At the r²SCAN level, zinc metasilicate (ZnSiO3) (space group P63/mmc) shows a cell volume (Z = 2) of 93.80 Å³ and a volume per atom of 9.380 Å³.
According to r²SCAN, YCu11Ga (space group C2/m) has a conventional cell volume (Z = 2) of 341.1 Å³ and a volume per atom of 13.12 Å³.
At the GGA-PBEsol level, NaHfS2 (space group R-3m) shows a volume of the unit cell (hexagonal axes) of 227.0 Å³ and a number of formula units Z of 3.
According to PET-OMat-S (machine-learned potential), Sr2IrAuIn4 (space group Pm) has a volume of the conventional unit cell of 204.6 Å³ and a number of formula units Z of 1.
At the r²SCAN level, BaLaCu4 (space group P6/mmm) shows a cell volume V (Z = 1) of 135.5 Å³.
According to rVV10, Ga3BiSe4Te2 (space group Cm) has a volume of the unit cell of 577.1 Å³ and a number of atoms in the cell of 20.
At the PET-MAD-S 1.6 (machine-learned potential) level, Ti2PtAl (space group P3m1) shows a conventional cell volume (Z = 1) of 64.12 Å³ and a volume per atom of 16.03 Å³.
At the GGA-PBEsol level, Heusler ScCu2In shows a volume of the conventional unit cell (Z = 4) of 251.7 Å³ and a volume per atom of 15.73 Å³.
According to HSE, Ag16InGa15Se24S8 (space group P1) has a conventional cell volume of 1562 Å³ and a number of formula units Z of 1.
At the r²SCAN level, V2MoRuP4 (space group Fmm2) shows a conventional cell volume (32 atoms) of 436.8 Å³.
According to r²SCAN+rVV10, C7H10OS4Si (space group P-1) has a cell volume of 546.0 Å³ and a number of atoms in the cell of 46.
According to GGA-PBEsol, gamma-Nb4N3 has a cell volume (Z = 2) of 163.0 Å³.
At the r²SCAN level, Sr4HgSn2 (space group R-3m) shows a unit cell volume (hexagonal axes) of 777.2 Å³ and a number of formula units Z of 3.
At the r²SCAN+D3 level, Ni3(BO3)2 (space group Pnnm) (remark: D3 may have made this false) shows a unit cell volume (Z = 2) of 197.3 Å³.
According to GGA-PBE, MoO2Cl2 (space group Pnma) has a volume of the unit cell (20 atoms) of 488.6 Å³.
According to GGA-PBEsol, Hf3Pt2NiAl3 (space group P-62m) has a cell volume V of 148.8 Å³ and a number of atoms in the cell of 9.
At the r²SCAN level, Cs3Mg2Cl7 (space group I4/mmm) shows a volume of the unit cell (Z = 2) of 703.2 Å³.
At the GGA-PBEsol level, Ga5B3Sb8 (space group R3m) shows a unit cell volume (hexagonal axes) of 1168 Å³, a number of formula units Z of 3 and a volume per atom of 24.34 Å³.
At the PET-OMAD-S (machine-learned potential) level, SnPb3O8 (space group Immm) shows a unit cell volume (24 atoms) of 329.7 Å³.
According to GGA-PBE, LuCo6Sn6 (space group P6/mmm) has a unit-cell volume of 213.5 Å³ and a number of formula units Z of 1.
At the LDA level, matteuccite (NaH3SO5) shows a conventional cell volume (Z = 4) of 396.2 Å³.
At the r²SCAN level, Fe3CoNi4B4 (space group Aem2) shows a unit cell volume of 421.4 Å³ and a number of formula units Z of 4.
At the revPBE level, elpasolite cesium silver antimony chloride shows a conventional cell volume (Z = 4) of 1365 Å³ and a volume per atom of 34.13 Å³.
At the GGA-PBEsol level, wurtzite tin carbide shows a unit-cell volume of 63.36 Å³ and a number of atoms in the cell of 4.